Within r²SCAN+rVV10, InSnSbSe [R3m] is found to have a bulk modulus B_0 of 34 GPa. Within DFT (r2SCAN), CaIrAl [Pbcm] is found to have a bulk modulus B_0 of 85 GPa. Within DFT (r2SCAN), TiFePd6 [P63/mmc] is found to have a bulk modulus B_0 of 191 GPa. In experiments on Mg(OH)2 (P-3m1), the bulk modulus is 40 GPa (brucite, 298 K). brucite (Mg(OH)2) was studied in HSEsol, Reuss's bound, as under hydrostatic pressure, where its bulk modulus B_0 equals 50 GPa. NbSe3 [P21/m] was studied in vdW-DF-cx, Reuss's bound, as under hydrostatic pressure, where its bulk modulus B_0 equals 44 GPa. Co5Pt2 [C2/m] was studied in DFT (r2SCAN), where its bulk modulus B_0 equals 218 GPa. HfZr2Ni3PdAs4 [Pm] was studied in DFT (r2SCAN), where its bulk modulus B_0 equals 143 GPa. YInGa2S6 [C2/c] was studied in DFT (r2SCAN), where its bulk modulus B_0 equals 68 GPa. RbHf2Br9 [P2/c] was studied in r²SCAN+rVV10, where its bulk modulus B_0 equals 14 GPa. Within DFT (r2SCAN), ZnAl10O16 [R3m] is found to have a bulk modulus B_0 of 212 GPa. Ti4VN4 [I4/m] was studied in DFT (r2SCAN), where its bulk modulus B_0 equals 226 GPa. PtZn3 [P63/mmc] was studied in DFT (r2SCAN), where its bulk modulus B_0 equals 146 GPa. Within DFT-PBEsol, WTi2SiC4 [P3m1] is found to have a bulk modulus B_0 of 200 GPa. Within DFT (r2SCAN), SrIn6 [P4/nbm] is found to have a bulk modulus B_0 of 39 GPa. PdP3 [Im-3] was studied in DFT-PBEsol, where its bulk modulus B_0 equals 125 GPa. Ba8IrPt2 [C2/m] was studied in DFT (r2SCAN), where its bulk modulus B_0 equals 17 GPa. ZrTiAl6 [P4/nmm] (2 + 2 superlattice) was studied in PET-OMat-S (machine-learned potential), where its bulk modulus B_0 equals 102 GPa. Within DFT (r2SCAN), SrMg2Pd3 [P6/mmm] is found to have a bulk modulus B_0 of 76 GPa. Within r²SCAN+U, BaEr2CoO5 [Immm] is found to have a bulk modulus B_0 of 149 GPa. Within DFT (r2SCAN), BaLaScZrO6 [Pc] is found to have a bulk modulus B_0 of 159 GPa. BaPdBi [P63/mmc] was studied in r²SCAN+rVV10, where its bulk modulus B_0 equals 51 GPa. ZnTiF6·6H2O [R-3] was studied in r²SCAN+rVV10, where its bulk modulus B_0 equals 8 GPa. In experiments on MgGeO3 (C2/c), the bulk modulus is 131 GPa (high-clinoenstatite, elastic wave velocity). clinopyroxene MgGeO3 was studied in DFT (r2SCAN), where its bulk modulus B_0 equals 128 GPa. Within DFT (r2SCAN), W2MoPt [P4/mmm] is found to have a bulk modulus B_0 of 306 GPa. Within hybrid DFT (HSE06), NaHgSbSe4 [I-4] is found to have a bulk modulus B_0 of 15 GPa. Mg2CdZn2Te5 [I-4m2] was studied in DFT-PBEsol, where its bulk modulus B_0 equals 42 GPa. Within r²SCAN+rVV10, SrCdBi2 [I4/mmm] is found to have a bulk modulus B_0 of 38 GPa. Cs2AlRe(CN)6 [Fm-3m] was studied in r²SCAN+rVV10, where its bulk modulus B_0 equals 92 GPa. Hf2Zn3Al [R-3m] was studied in DFT (r2SCAN), where its bulk modulus B_0 equals 124 GPa. MnTa7Nb8S8 [P4mm] was studied in r²SCAN+rVV10, where its bulk modulus B_0 equals 109 GPa. TaMoIr2 [I-4m2] was studied in DFT-PBEsol, where its bulk modulus B_0 equals 314 GPa. LiSr2SiO4F [P21/m] was studied in DFT (r2SCAN), where its bulk modulus B_0 equals 89 GPa.